{"formula": "KNa2Zn3Sb3", "sg": "Cm", "xc": "HSEsol", "magnetic moment per formula unit [μB]": 0.00}
{"formula": "Na2BiTiNb3O4F16", "sg": "P1", "xc": "r2SCANh", "magnetic moment [μB/formula unit]": 0.00}